r2SCAN gives Sr<sub>2</sub>Pt<sub>2</sub>Si [C2/c] a field gradient Vzz (Sr) of 9.39 ×10²¹ V/m², a field gradient's asymmetry (Sr) of 0.88, a quadrupole coupling size (Sr) of 69.2 MHz, a highest NQR line (Sr) of 10.8 MHz, a field gradient Vzz (Si) of -1.50 ×10²¹ V/m² and a field gradient's asymmetry (Si) of 0.17.